First-principles data

NiSnF8 (space group P-1); hybrid DFT (HSE06); calculated direct band gap 3.40 eV; calculated E_gap with SO coupling 3.40 eV
BeCN2 (space group I-4m2, No. 119); r²SCANh; calculated direct band gap 5.41 eV; ρ_calc 2.16 g/cm³; formation energy with respect to competing phases 67 meV atom⁻¹
C12H8CoN10 (space group C2/m, No. 12); hybrid DFT (HSE06); calculated direct band gap 3.10 eV
C12H12CoN10O2 (space group P21/c); hybrid DFT (HSE06); calculated direct band gap 3.86 eV
MgHg2Te3 (space group Cc); hybrid DFT (HSE06); calculated direct band gap 1.05 eV; calculated E_gap with SO coupling 0.76 eV
Ge9O3N10 (space group P6_3/m, No. 176); hybrid DFT (HSE06); calculated direct band gap 3.79 eV
Cd3Zn2TeSe4 (space group Imm2, No. 44); GW (G₀W₀@r²SCAN); calculated direct band gap 1.55 eV; renormalisation factor Z at the valence-band maximum 0.77; Z(CBM) 0.80; calculated E_gap with SO coupling 1.49 eV; calculated direct gap Eg,dir with spin-orbit coupling included 1.49 eV
MnSnOCl2 (space group Cmcm, No. 63); hybrid DFT (HSE06); calculated direct band gap 3.83 eV; calculated E_gap with SO coupling 3.63 eV
Ra2MnBr6 (radium manganese bromide) (space group P2_1/c, No. 14); r²SCAN+U+rVV10; calculated direct band gap 4.14 eV; calculated E_gap with SO coupling 4.07 eV
Cs3LaSm2S6 (cesium lanthanum samarium sulfide) (space group C2/m, No. 12); hybrid DFT (HSE06) (remark: 4f levels left out); calculated direct band gap 3.33 eV
AuSbO4 (space group Cmmm, No. 65); hybrid DFT (HSE06); calculated direct band gap 2.67 eV; calculated E_gap with SO coupling 2.67 eV; calculated direct gap Eg,dir with spin-orbit coupling included 2.71 eV
Cs3RbK2As2 (cesium rubidium potassium arsenide) (space group P3m1, No. 156); hybrid DFT (HSE06); calculated direct band gap 0.82 eV; calculated E_gap with SO coupling 0.63 eV
Nb3ReSe8 (niobium rhenium selenide) (space group Cm, No. 8); r²SCAN+rVV10; calculated direct band gap 0.36 eV; calculated E_gap with SO coupling 0.00 eV
LiSi3As3 (space group Pbam, No. 55); hybrid DFT (HSE06); calculated direct band gap 1.87 eV
C10H10Cl2CoN2O2 (space group C2/c); r²SCAN+rVV10; calculated direct band gap 1.99 eV
Cu2Mg3O5 (space group C2/m); r²SCAN+U; calculated direct band gap 2.05 eV
InGaO3 (indium gallium oxide) (space group R3c, No. 161); hybrid DFT (HSE06); calculated direct band gap 3.50 eV; vs measured: InGaO3 (β-Ga2O3 type, C2/m): band gap = 3.3 eV (approximate)
CsKCdBr4 (cesium potassium cadmium bromide) (space group P2_1/m, No. 11); hybrid DFT (HSE06); calculated direct band gap 4.44 eV; calculated E_gap with SO coupling 4.37 eV
Cs2KPbF8 (cesium potassium lead fluoride) (space group P2/m, No. 10); hybrid DFT (HSE06); calculated direct band gap 4.11 eV; calculated E_gap with SO coupling 4.10 eV
CdGa2Po4 (space group I-4, No. 82); hybrid DFT (HSE06); calculated direct band gap 0.73 eV; calculated E_gap with SO coupling 0.00 eV
KYCu2O4 (potassium yttrium copper oxide) (space group P4/mmm, No. 123); hybrid DFT (HSE06); calculated direct band gap 3.11 eV
Rb2YInI6 (space group R3); r²SCAN+rVV10; calculated direct band gap 2.66 eV; calculated E_gap with SO coupling 2.58 eV
Ca2BeN2 (space group I4/mmm); hybrid DFT (HSE06); calculated direct band gap 2.08 eV; calculated E_gap with SO coupling 1.99 eV
CaThN2 (space group I41/amd); hybrid DFT (HSE06); calculated direct band gap 1.93 eV; calculated E_gap with SO coupling 1.55 eV; calculated direct gap Eg,dir with spin-orbit coupling included 1.61 eV
LaCuSe2 (lanthanum copper selenide) (space group P2_1/c, No. 14); hybrid DFT (HSE06); calculated direct band gap 1.72 eV
K2C2O4 (potassium ethanedioate) (space group Pbam, No. 55); hybrid DFT (HSE06); calculated direct band gap 4.43 eV; calculated E_gap with SO coupling 4.43 eV
PrDyO2(OH)2 (space group Pm); hybrid DFT (HSE06) (remark: 4f levels left out); calculated direct band gap 5.47 eV
ZnAlSbTe (space group R3m); hybrid DFT (HSE06); calculated direct band gap 2.01 eV
Na4CaFe4(PO4)6 (space group C2, No. 5); r²SCAN+U; calculated direct band gap 2.47 eV
Tl2Cd2UO6 (thallium cadmium uranium oxide) (space group C2/m, No. 12); hybrid DFT (HSE06); calculated direct band gap 2.80 eV; calculated E_gap with SO coupling 2.61 eV; calculated direct gap Eg,dir with spin-orbit coupling included 2.68 eV
K3BrCl2 (space group P-3m1); hybrid DFT (HSE06); calculated direct band gap 5.80 eV
CsHf2(AsO4)3 (space group R-3c, No. 167); hybrid DFT (HSE06); calculated direct band gap 6.48 eV; calculated E_gap with SO coupling 6.49 eV; calculated direct gap Eg,dir with spin-orbit coupling included 6.49 eV